First-principles data

Calculations on AgZnF6 in P-31c with DFT (r2SCAN) yield a molar heat capacity at constant volume at 50 K of 33.6 J/(mol K), a molar heat capacity at constant volume at 100 K of 88.0 J/(mol K), a molar heat capacity at constant volume at 200 K of 147.2 J/(mol K), a molar heat capacity at constant volume at 298 K of 171.2 J/(mol K), a molar heat capacity at constant volume at 600 K of 191.2 J/(mol K) and a molar heat capacity at constant volume at 1000 K of 196.8 J/(mol K).

Calculations on ZrTiAs in I4/mmm with DFT (r2SCAN) yield a molar heat capacity at constant volume at 50 K of 12.3 J/(mol K), a molar heat capacity at constant volume at 100 K of 39.6 J/(mol K), a molar heat capacity at constant volume at 200 K of 62.4 J/(mol K), a molar heat capacity at constant volume at 298 K of 68.7 J/(mol K), a molar heat capacity at constant volume at 600 K of 73.2 J/(mol K) and a molar heat capacity at constant volume at 1000 K of 74.4 J/(mol K).

With r2SCAN+U, we obtain for spinel ZnFe2O4 in Fd-3m a molar heat capacity at constant volume at 50 K of 14.7 J/(mol K), a molar heat capacity at constant volume at 100 K of 49.0 J/(mol K), a molar heat capacity at constant volume at 200 K of 106.4 J/(mol K), a molar heat capacity at constant volume at 298 K of 135.1 J/(mol K), a molar heat capacity at constant volume at 600 K of 163.1 J/(mol K) and a molar heat capacity at constant volume at 1000 K of 170.1 J/(mol K). Measurements on it find a heat capacity of 143.6 J/(mol K) (301.82 K).

With DFT (r2SCAN), we obtain for rhombohedral Mg$_{2}$SeS in R$\bar{3}$m a molar heat capacity at constant volume at 50 K of 18.4 J/(mol K), a molar heat capacity at constant volume at 100 K of 54.8 J/(mol K), a molar heat capacity at constant volume at 200 K of 84.0 J/(mol K), a molar heat capacity at constant volume at 298 K of 92.0 J/(mol K), a molar heat capacity at constant volume at 600 K of 97.6 J/(mol K) and a molar heat capacity at constant volume at 1000 K of 99.2 J/(mol K).

With r2SCAN+rVV10, we obtain for monoclinic C$_{4}$H$_{12}$Cl$_{2}$FeO$_{4}$ in P2$_{1}$/c a molar heat capacity at constant volume at 50 K of 55 J/(mol K), a molar heat capacity at constant volume at 100 K of 117 J/(mol K), a molar heat capacity at constant volume at 200 K of 191 J/(mol K), a molar heat capacity at constant volume at 298 K of 246 J/(mol K), a molar heat capacity at constant volume at 600 K of 363 J/(mol K) and a molar heat capacity at constant volume at 1000 K of 444 J/(mol K).

With DFT (r2SCAN), we obtain for orthorhombic RhInZnO$_{4}$ in Imma a molar heat capacity at constant volume at 50 K of 18.9 J/(mol K), a molar heat capacity at constant volume at 100 K of 51.8 J/(mol K), a molar heat capacity at constant volume at 200 K of 105.0 J/(mol K), a molar heat capacity at constant volume at 298 K of 134.4 J/(mol K), a molar heat capacity at constant volume at 600 K of 162.4 J/(mol K) and a molar heat capacity at constant volume at 1000 K of 170.1 J/(mol K).

Calculations on hexagonal ZnPdPr in P$\bar{6}$2m with DFT (r2SCAN) yield a molar heat capacity at constant volume at 50 K of 39.0 J/(mol K), a molar heat capacity at constant volume at 100 K of 62.1 J/(mol K), a molar heat capacity at constant volume at 200 K of 71.4 J/(mol K), a molar heat capacity at constant volume at 298 K of 73.2 J/(mol K), a molar heat capacity at constant volume at 600 K of 74.4 J/(mol K) and a molar heat capacity at constant volume at 1000 K of 74.7 J/(mol K).

Calculations on monoclinic Al$_{2}$Ag$_{2}$Te$_{3}$S in C2 with r2SCAN+rVV10 yield a molar heat capacity at constant volume at 50 K of 81.6 J/(mol K), a molar heat capacity at constant volume at 100 K of 130.4 J/(mol K), a molar heat capacity at constant volume at 200 K of 172.0 J/(mol K), a molar heat capacity at constant volume at 298 K of 185.6 J/(mol K), a molar heat capacity at constant volume at 600 K of 196.0 J/(mol K) and a molar heat capacity at constant volume at 1000 K of 198.4 J/(mol K).

Calculations on CsFe(SO4)2 in P-3 with r2SCAN+U yield a molar heat capacity at constant volume at 50 K of 49 J/(mol K), a molar heat capacity at constant volume at 100 K of 100 J/(mol K), a molar heat capacity at constant volume at 200 K of 160 J/(mol K), a molar heat capacity at constant volume at 298 K of 199 J/(mol K), a molar heat capacity at constant volume at 600 K of 258 J/(mol K) and a molar heat capacity at constant volume at 1000 K of 282 J/(mol K).

With DFT (r2SCAN), we obtain for cubic V$_{4}$SiSe$_{8}$ in F$\bar{4}$3m a molar heat capacity at constant volume at 50 K of 82 J/(mol K), a molar heat capacity at constant volume at 100 K of 191 J/(mol K), a molar heat capacity at constant volume at 200 K of 276 J/(mol K), a molar heat capacity at constant volume at 298 K of 300 J/(mol K), a molar heat capacity at constant volume at 600 K of 318 J/(mol K) and a molar heat capacity at constant volume at 1000 K of 322 J/(mol K).

With DFT (r2SCAN), we obtain for cubic TiPtBa$_{2}$O$_{6}$ in Fm$\bar{3}$m a molar heat capacity at constant volume at 50 K of 33 J/(mol K), a molar heat capacity at constant volume at 100 K of 92 J/(mol K), a molar heat capacity at constant volume at 200 K of 168 J/(mol K), a molar heat capacity at constant volume at 298 K of 202 J/(mol K), a molar heat capacity at constant volume at 600 K of 235 J/(mol K) and a molar heat capacity at constant volume at 1000 K of 244 J/(mol K).

Calculations on BaV(SO4)2 in R-3 with r2SCAN+U yield a molar heat capacity at constant volume at 50 K of 41 J/(mol K), a molar heat capacity at constant volume at 100 K of 96 J/(mol K), a molar heat capacity at constant volume at 200 K of 158 J/(mol K), a molar heat capacity at constant volume at 298 K of 197 J/(mol K), a molar heat capacity at constant volume at 600 K of 258 J/(mol K) and a molar heat capacity at constant volume at 1000 K of 282 J/(mol K).